Calculated properties

* Hf2CSe in No. 160: MACE-MPA-0 (machine-learned potential) volume of the conventional unit cell (hexagonal axes) 191.0 Å³, number of formula units Z 3
* Mo5WN6 in No. 12: PET-OMAD-S (machine-learned potential) unit cell volume 235.5 Å³, number of formula units Z 2, volume per atom 9.811 Å³
* Bi4Se3S5 in No. 8: PET-OMAD-S+D3(BJ) (machine-learned potential) volume of the unit cell 551.8 Å³, number of formula units Z 2
* niobium(V) iodide in No. 2: r²SCAN+rVV10 unit-cell volume (12 atoms) 462.0 Å³, volume per atom 38.50 Å³